Calculated properties

tetragonal Mn3K4F10 in I4/mmm / r²SCAN+U / magnetic moment: 0.00 μB/atom